Calculated properties

Crystal, Space group, System, Functional, Remark, Lowest optical phonon at the zone centre (negative if imaginary) [cm⁻¹]
MgTa2O5 (magnesium tantalum oxide), "Cmcm, No. 63", -, CHGNet 0.3.0 (machine-learned potential), doubtful: it relaxed to a cell whose proportions differ from the given one's by over 8%, -50.95
TiRuAl4, Amm2, -, SevenNet-l3i5 (machine-learned potential), -, 120.2
Cu2AlTeSe2, "Cmc2_1, No. 36", -, MACE-MPA-0 (machine-learned potential), -, 47.58
C6H18Cr2N12, R-3, at 4 GPa, r2SCAN+rVV10, -, 71.98
KInRuH6 (potassium indium ruthenium hydride), "P312, No. 149", -, DFT-r2SCAN, -, 72.88
TaWMo4 intermetallic, "Cmmm, No. 65", "biaxially strained by -3% in the (010) plane, cell otherwise fixed", EAM (force field), -, 130.9
Tl3Ga5C6, Pm, -, PET-MAD-S 1.6 (machine-learned potential), -, -40.04
Pd4ZnGaP (palladium zinc gallium phosphide), "P4/mmm, No. 123", -, DFT-PBEsol, -, 71.59
BiAlSb2S6, R3m, -, r2SCAN+D3(BJ), -, 18.96
BaAg2Ga intermetallic, "R-3m, No. 166", -, DFT-PBEsol, -, 41.40
LiSr2AgO4, P4/mmm, +1.5% uniaxial strain along [001], MACE-MPA-0+D3(BJ) (machine-learned potential), -, 89.66
Z-phase TaCrN, P4/nmm, -0.75% biaxial strain in the (001) plane, MACE-MPA-0 (machine-learned potential), -, 78.24